First-principles data

Q: What does r²SCAN and PBEsol+U give for AgAuCr2Se4 (space group P-6m2)?
A: The electronic part of the relative permittivity (εel) is 11.4, the ε_ion is 0.99, the refractive index n is 3.38, the birefringence magnitude is 0.037, the reflectance R (hν < Eg) is 0.295 and the electronic part of the polarisability (αel) is 33.6 Å³ per formula unit.

Q: What does r2SCAN give for AuScO2 (space group R-3m, rhombohedral)?
A: The specific heat at constant volume at 298 K is 0.292 J/(g K).

Task: estimate the PBE0 result for a vacant Hf site (Va_{Hf}) in hafnon (hafnium silicate) (remark: v_Hf(-4) may not be converged).
Answer: (−2/−4) thermodynamic transition level above the valence band edge 2.53 eV

Q: What does r²SCAN+U give for WP3O9 (space group Cc, monoclinic) (temp. 300 K)?
A: The median vg (heat carriers) is 2.4 km s⁻¹.

Task: estimate the r2SCAN result for CaTi2Cu3 (space group P4/mmm, tetragonal) (constrained to the CaTi2Ir3 lattice).
Answer: theoretical electronic band gap 0.0 eV

Task: estimate the r2SCAN result for CuAg2Au8 (space group C2/m).
Answer: mean Cu Bader volume 11.6 Å³, mean Ag Bader volume 15.4 Å³ and mean Au Bader volume 18.1 Å³

Task: estimate the r2SCAN result for Y2Zn3Ga (space group Pmm2, orthorhombic).
Answer: ωp 4.96 eV, vF,rms 5.80 ×10⁵ m/s, λ × ρ0 12.2 ×10⁻¹⁶ Ω m², lowest free-carrier plasma energy 4.07 eV, largest principal value of ωp 6.09 eV and best-axis ρλ 7.85 ×10⁻¹⁶ Ω m²

Q: What does EAM (force field) give for PtAu5 (space group Cmmm, orthorhombic) (-1.2% equibiaxial strain in (100))?
A: The lowest zone-center optical phonon frequency (negative if imaginary) is 70.48 cm^-1.

Task: estimate the r²SCAN+rVV10 result for CuPS3 (space group P42/mnm, tetragonal).
Answer: G-modulus 17 GPa and elastic modulus 44 GPa

Task: estimate the PET-OMAD-S (machine-learned potential) result for RbAgC2 (space group P42/mmc).
Answer: bulk modulus 26 GPa

Q: What does r²SCAN+rVV10 give for a-SiAlBOxNy (Si:Al:B = 60:25:15, O:N = 58:42) (remark: a learned potential made the glass)?
A: The specific heat capacity in the harmonic approximation at 500 K is 1.01 J/(g K) and the specific heat capacity in the harmonic approximation at 600 K is 1.08 J/(g K).

Q: What does r2SCAN give for CuAl2-type iron digermanide?
A: The Fe root mean square displacement (1D RMSD) at 0 K is 0.039 angstrom and the Ge root mean square displacement (1D RMSD) at 0 K is 0.041 angstrom.

Task: estimate the r2SCAN result for Co2RuInN (space group P4/mmm, tetragonal).
Answer: magnetization M 0.0 μB/atom

Q: What does r2SCAN give for Ga3AsS3 (space group Cm, monoclinic)?
A: The single-crystal elastic constant C44 is 33.6 GPa, the single-crystal elastic constant C55 is 20.5 GPa, the single-crystal elastic constant C66 is 18.8 GPa, the single-crystal elastic constant C15 is -2.4 GPa, the single-crystal elastic constant C25 is 2.6 GPa and the single-crystal elastic constant C35 is -13.3 GPa.

Task: estimate the HSE06 result for CuBiO2 (space group C2/m).
Answer: shortest nearest-neighbor distance 1.818 angstrom

Q: What does r²SCAN+rVV10 give for AgGaSnSe4 (space group I-4, tetragonal)?
A: The electron effective mass m* is 0.19 mₑ.

Q: What does HSE06 give for a F-for-O substitution (F_{O}) in YCo3O6 (space group C2/m, monoclinic) (Wyckoff position 8j (0.23, 0.33, 0.69))?
A: The (+1/0) thermodynamic transition level above the valence band edge is 2.59 eV and the (+1/0) thermodynamic transition level below the conduction band edge is 1.58 eV.

Q: What does r2SCAN give for V3Cr2Ga (space group P4/mmm, tetragonal) (remark: The state that began with all its spins parallel has lost its moments, and lies 26 meV per spin above this order in r2SCAN, which is far less than parallel spins do in the model. So its spins don't follow the model, and none of these values can be relied on)?
A: The Néel temperature is 1390 K, the mean-field ordering temperature is 2050 K, the Curie–Weiss θ is -4260 K, the bandwidth of spin-wave excitations is 753 meV, the max. magnon speed is 180 km s⁻¹ and the slowest magnon speed is 140 km s⁻¹.

Task: estimate the r²SCAN+rVV10 result for the (011) surface of CsAgMoS4 (space group P2).
Answer: surface energy per unit area 0.2 J m⁻²

Task: estimate the r²SCAN with spin–orbit coupling result for La2B2C3 (space group C2/m).
Answer: SOC-induced valence-band spin splitting 0.00 meV, valence-band spin-splitting coefficient α 0.00 eV Å, energy separation of the spin-split conduction bands 0.00 meV and linear spin-splitting coefficient of the conduction band 0.00 eV Å

Q: What does r2SCAN give for MnRhPtGa (space group F-43m, cubic)?
A: The V/N is 14 A^3/atom.

Q: What does r2SCAN give for Sc2WO6 (space group P42/mnm, tetragonal)?
A: The Fröhlich polaron binding energy Ep (hole) is 262 meV and the large-polaron binding energy for electrons is 283 meV.

Q: What does optB86b-vdW give for Ti4Si2CN (space group P-3m1, trigonal)?
A: The near-Fermi-level density of states (DOS, window half-width ≈ 0.2 eV) is 0.413 states/eV per atom.

Task: estimate the r²SCAN+rVV10 result for Tl2MgUSe4 (space group P2/m, monoclinic).
Answer: mean Tl Bader volume 30.2 Å³, mean Mg Bader volume 6.5 Å³, mean U Bader volume 20.7 Å³ and mean Se Bader volume 33.3 Å³

Task: estimate the r2SCAN result for VPt6Ag (space group P4/mmm, tetragonal).
Answer: single-crystal elastic constant C11 326 GPa, single-crystal elastic constant C12 199 GPa, single-crystal elastic constant C13 193 GPa, single-crystal elastic constant C33 312 GPa, single-crystal elastic constant C44 97.9 GPa and single-crystal elastic constant C66 105 GPa

Task: estimate the HISS result for a neutral Co-on-Ni antisite defect (Co_{Ni}) (next to 6 Co, 2 Ni and 4 Ru) in Ru2Co3Ni2 (space group Cm, monoclinic) (28 atoms/cell) (remark: doubtful: the cells may be in different spin or electronic states, so their differences needn't come from the stated change).
Answer: near-Fermi-level density of states (DOS, window half-width ≈ 0.4 eV) 0.308 states/eV per atom, near-EF spin polarization -27.54 %, total spin moment per cell 46.03 Bohr magnetons and maximum local spin moment 2.282 Bohr magnetons

Task: estimate the r²SCAN with HSE06 band edges result for the RhGe/InAlAs2(001) interface (remark: this method failed a lab check: a barrier's change between two contacts on one III–V crystal; this method failed a lab check: a barrier's change between two nitrides or other such compounds on Si or Ge).
Answer: n-type SBH 0.68 eV and p-type SBH 0.68 eV

Q: What does r2SCAN give for a (31-6)-oriented surface of Be9BO9N (space group Cm, monoclinic)?
A: The surface energy per unit area is 1.6 J m⁻².

Task: estimate the r2SCAN result for Hf3GeO8 (space group I-42m, tetragonal) (remark: signs depend on the cell's orientation).
Answer: r41 Pockels coefficient -1.50 pm/V and r63 Pockels coefficient -1.08 pm/V

Task: estimate the r²SCAN+rVV10 and r²SCAN result for C5H9DyN2O8 (space group C2221, orthorhombic).
Answer: Fröhlich coupling constant α for holes 10.3 and average energy of the polar longitudinal-optic modes 45 meV

Task: estimate the r2SCAN result for Y3NiIn5 (space group P-62m, hexagonal).
Answer: bulk modulus 74 GPa

Q: What does r2SCAN give for Ba6RhPtAu2 (space group R3) (remark: metallic, and in good metals electrons carry most of the heat)?
A: The Pugh's ductility index (B/G) is 2.71, the longitudinal sound velocity vL is 2.46 km s⁻¹, the transverse elastic wave velocity vt is 1.22 km s⁻¹, the mean sound speed is 1.37 km s⁻¹, the Debye characteristic temperature is 119 K and the κ_min is 0.23 W/m-K.